SrCuTe2O6 in C2/c, #15 was studied in r²SCAN, where its net magnetic moment μ equals 0.00 μB/atom.
Co2ThGe2 in I4/mmm, #139 was studied in r²SCAN, where its net magnetic moment μ equals 0.35 μB/atom.